DFT results

Calculations on Bi4O4Se3 (Amm2) with HSEsol yield a conventional cell volume (22 atoms) of 420.6 Å³ and a volume per atom of 19.12 Å³. Calculations on W2S3Te (Pm) with rVV10 yield a conventional cell volume of 124.7 Å³, a number of formula units Z of 1 and a volume per atom of 20.78 Å³. Calculations on Ag3Bi (Pm-3m) with DFT-PBEsol yield a conventional cell volume of 80.30 Å³, a number of atoms in the cell of 4 and a volume per atom of 20.07 Å³. With AM05, we obtain for Sr2AgAuO4 (C2/m) a conventional cell volume (16 atoms) of 248.9 Å³ and a volume per atom of 15.56 Å³. Calculations on CoPd3Si8 (Pm-3m) with DFT-HSE06 yield a conventional cell volume of 177.3 Å³, a number of formula units Z of 1 and a volume per atom of 14.78 Å³. With r2SCAN+rVV10, we obtain for RbBe2Br5 (C2) a conventional cell volume of 441.6 Å³, a number of atoms in the cell of 16 and a volume per atom of 27.60 Å³. Calculations on TiSi2O6 (C2) with rigid-ion Morse (force field) yield a conventional cell volume (18 atoms) of 258.5 Å³. With GFN1-xTB (tight binding), we obtain for GeSi4C5 (R3m) a conventional cell volume (hexagonal axes) of 344.4 Å³, a number of formula units Z of 3 and a volume per atom of 11.48 Å³. With DFT-PBEsol, we obtain for Pb5SSe3Te (Cm) a conventional cell volume (20 atoms) of 575.5 Å³ and a volume per atom of 28.78 Å³. Calculations on Ta2WMoAl12 (Pmmm) with MACE-MPA-0 (machine-learned potential) yield a conventional cell volume of 238.6 Å³ and a number of formula units Z of 1. Calculations on Y2InGaAl3N7 (Cm) with DFT-PBEsol yield a conventional cell volume of 366.5 Å³ and a number of formula units Z of 2. With DFT (LDA), we obtain for Hf2CoPtSi4 (Pm) a conventional cell volume (Z = 1) of 119.6 Å³.